Ti7Fe4Co2 (space group C2/m) was studied in DFT-r2SCAN (remark: doubtful), where its density of states within about 0.4 eV of the Fermi level equals 0.909 states/eV per atom, its spin polarisation near the Fermi level equals 1.17 % and its largest spin moment on one atom equals 2.345 μB.

Within DFT-r2SCAN, Zr6C5 (space group C2/m, monoclinic) (in the Ti6C5 lattice) is found to have a density of states within about 0.4 eV of the Fermi level of 0.217 states/eV per atom.

Within DFT-PBEsol, Ni3CoFe4B4 (space group Amm2, orthorhombic) is found to have a density of states within about 0.4 eV of the Fermi level of 0.776 states/eV per atom, a spin polarisation near the Fermi level of -21.13 % and a largest spin moment on one atom of 1.786 μB.

Within DFT-HSE06, neutral N_i in Pd4Rh (space group R-3m, rhombohedral) (supercell of 35 atoms) is found to have a density of states within about 0.4 eV of the Fermi level of 1.163 states/eV per atom.

AlTa3C2 MAX phase was studied in DFT-PBEsol, where its density of states within about 0.4 eV of the Fermi level equals 0.195 states/eV per atom.

C26H12Br4GaS14 (space group P21/m, monoclinic) was studied in SOGGA, where its density of states within about 0.4 eV of the Fermi level equals 0.056 states/eV per atom.

Ga_Ti in C15 Cr2Ti (substitution level 1/8) was studied in r²SCAN+rVV10, where its density of states within about 0.4 eV of the Fermi level equals 0.694 states/eV per atom.

Within DFT-PBEsol, Sc_Ti in V5Ti (space group C2/m, monoclinic) (substitution level 1/4) is found to have a density of states within about 0.4 eV of the Fermi level of 1.555 states/eV per atom.